{"compound": "tetragonal CaYbH2Cl2", "space_group": "P4mm, No. 99", "method": "r²SCAN", "vibrational entropy (50 K) [J/(mol K)]": 15.6, "vibrational entropy (100 K) [J/(mol K)]": 51.0, "vibrational entropy (200 K) [J/(mol K)]": 106.8, "vibrational entropy (298 K) [J/(mol K)]": 146.4, "vibrational entropy (600 K) [J/(mol K)]": 229.8, "vibrational entropy (1000 K) [J/(mol K)]": 300.0}
{"compound": "rhombohedral BiMg2FeO6", "space_group": "R3, No. 146", "method": "r2SCAN+U", "vibrational entropy (50 K) [J/(mol K)]": 7, "vibrational entropy (100 K) [J/(mol K)]": 32, "vibrational entropy (200 K) [J/(mol K)]": 104, "vibrational entropy (298 K) [J/(mol K)]": 172, "vibrational entropy (600 K) [J/(mol K)]": 323, "vibrational entropy (1000 K) [J/(mol K)]": 444}
{"compound": "orthorhombic Ca2ZnBiSb", "space_group": "Cmc2_1, No. 36", "method": "r2SCAN+rVV10", "vibrational entropy (50 K) [J/(mol K)]": 33.0, "vibrational entropy (100 K) [J/(mol K)]": 85.5, "vibrational entropy (200 K) [J/(mol K)]": 159.5, "vibrational entropy (298 K) [J/(mol K)]": 207.0, "vibrational entropy (600 K) [J/(mol K)]": 292.5, "vibrational entropy (1000 K) [J/(mol K)]": 355.5}
{"compound": "CaZrO3", "space_group": "R-3", "method": "r²SCAN", "vibrational entropy (50 K) [J/(mol K)]": 4.0, "vibrational entropy (100 K) [J/(mol K)]": 19.5, "vibrational entropy (200 K) [J/(mol K)]": 59.5, "vibrational entropy (298 K) [J/(mol K)]": 95.0, "vibrational entropy (600 K) [J/(mol K)]": 171.0, "vibrational entropy (1000 K) [J/(mol K)]": 232.0, "measured": "CaZrO3 (Pnma): standard entropy = 100.08 J/(mol K) (298 K)"}
{"compound": "tetragonal Ta4Ir5Sb5", "space_group": "I-4, No. 82", "method": "r²SCAN", "vibrational entropy (50 K) [J/(mol K)]": 45, "vibrational entropy (100 K) [J/(mol K)]": 164, "vibrational entropy (200 K) [J/(mol K)]": 358, "vibrational entropy (298 K) [J/(mol K)]": 487, "vibrational entropy (600 K) [J/(mol K)]": 725, "vibrational entropy (1000 K) [J/(mol K)]": 902}
{"compound": "rhombohedral Y6RuO12", "space_group": "R-3, No. 148", "method": "r²SCAN", "vibrational entropy (50 K) [J/(mol K)]": 21, "vibrational entropy (100 K) [J/(mol K)]": 89, "vibrational entropy (200 K) [J/(mol K)]": 249, "vibrational entropy (298 K) [J/(mol K)]": 386, "vibrational entropy (600 K) [J/(mol K)]": 678, "vibrational entropy (1000 K) [J/(mol K)]": 912}
{"compound": "monoclinic MnCrVS4", "space_group": "Cm, No. 8", "method": "r²SCAN", "vibrational entropy (50 K) [J/(mol K)]": 9.1, "vibrational entropy (100 K) [J/(mol K)]": 42.7, "vibrational entropy (200 K) [J/(mol K)]": 119.0, "vibrational entropy (298 K) [J/(mol K)]": 177.8, "vibrational entropy (600 K) [J/(mol K)]": 292.6, "vibrational entropy (1000 K) [J/(mol K)]": 380.1}
{"compound": "rhombohedral CoSnF6", "space_group": "R-3, No. 148", "method": "r2SCAN+U", "vibrational entropy (50 K) [J/(mol K)]": 16.0, "vibrational entropy (100 K) [J/(mol K)]": 55.2, "vibrational entropy (200 K) [J/(mol K)]": 133.6, "vibrational entropy (298 K) [J/(mol K)]": 195.2, "vibrational entropy (600 K) [J/(mol K)]": 320.8, "vibrational entropy (1000 K) [J/(mol K)]": 419.2}
{"compound": "monoclinic Ba3YPtRuO9", "space_group": "C2/m, No. 12", "method": "r²SCAN", "vibrational entropy (50 K) [J/(mol K)]": 40, "vibrational entropy (100 K) [J/(mol K)]": 120, "vibrational entropy (200 K) [J/(mol K)]": 264, "vibrational entropy (298 K) [J/(mol K)]": 376, "vibrational entropy (600 K) [J/(mol K)]": 609, "vibrational entropy (1000 K) [J/(mol K)]": 794}
{"compound": "orthorhombic BiSbTe", "space_group": "Pnma, No. 62", "method": "r2SCAN+rVV10", "vibrational entropy (50 K) [J/(mol K)]": 34.5, "vibrational entropy (100 K) [J/(mol K)]": 73.2, "vibrational entropy (200 K) [J/(mol K)]": 121.2, "vibrational entropy (298 K) [J/(mol K)]": 150.3, "vibrational entropy (600 K) [J/(mol K)]": 201.9, "vibrational entropy (1000 K) [J/(mol K)]": 240.0}
{"compound": "Föppl-structure lithium peroxide (Li2O2)", "method": "r²SCAN", "vibrational entropy (50 K) [J/(mol K)]": 0.8, "vibrational entropy (100 K) [J/(mol K)]": 7.6, "vibrational entropy (200 K) [J/(mol K)]": 33.2, "vibrational entropy (298 K) [J/(mol K)]": 58.8, "vibrational entropy (600 K) [J/(mol K)]": 117.2, "vibrational entropy (1000 K) [J/(mol K)]": 165.2, "measured": "standard entropy = 13.5 cal/(mol K) (298 K)"}
{"compound": "orthorhombic RbCuHfSe2S", "space_group": "Cmcm, No. 63", "method": "r²SCAN", "vibrational entropy (50 K) [J/(mol K)]": 35.4, "vibrational entropy (100 K) [J/(mol K)]": 93.0, "vibrational entropy (200 K) [J/(mol K)]": 177.6, "vibrational entropy (298 K) [J/(mol K)]": 233.4, "vibrational entropy (600 K) [J/(mol K)]": 335.4, "vibrational entropy (1000 K) [J/(mol K)]": 411.0}
{"compound": "chalcopyrite copper gallium sulfide (CuGaS2)", "method": "r²SCAN", "vibrational entropy (50 K) [J/(mol K)]": 12.0, "vibrational entropy (100 K) [J/(mol K)]": 37.2, "vibrational entropy (200 K) [J/(mol K)]": 83.2, "vibrational entropy (298 K) [J/(mol K)]": 116.8, "vibrational entropy (600 K) [J/(mol K)]": 182.8, "vibrational entropy (1000 K) [J/(mol K)]": 232.8}
{"compound": "monoclinic Co2O(PO4)", "space_group": "C2/c, No. 15", "method": "r2SCAN+U", "vibrational entropy (50 K) [J/(mol K)]": 5.6, "vibrational entropy (100 K) [J/(mol K)]": 28.8, "vibrational entropy (200 K) [J/(mol K)]": 84.0, "vibrational entropy (298 K) [J/(mol K)]": 133.6, "vibrational entropy (600 K) [J/(mol K)]": 244.8, "vibrational entropy (1000 K) [J/(mol K)]": 339.2}
{"compound": "Pr3Si2O8Cl", "space_group": "C2/c", "method": "r²SCAN", "vibrational entropy (50 K) [J/(mol K)]": 24, "vibrational entropy (100 K) [J/(mol K)]": 81, "vibrational entropy (200 K) [J/(mol K)]": 195, "vibrational entropy (298 K) [J/(mol K)]": 287, "vibrational entropy (600 K) [J/(mol K)]": 489, "vibrational entropy (1000 K) [J/(mol K)]": 655}
{"compound": "orthorhombic sodium octahydrotriborate (NaB3H8)", "space_group": "Pmn2_1, No. 31", "method": "r2SCAN+rVV10", "vibrational entropy (50 K) [J/(mol K)]": 11, "vibrational entropy (100 K) [J/(mol K)]": 37, "vibrational entropy (200 K) [J/(mol K)]": 85, "vibrational entropy (298 K) [J/(mol K)]": 125, "vibrational entropy (600 K) [J/(mol K)]": 230, "vibrational entropy (1000 K) [J/(mol K)]": 338}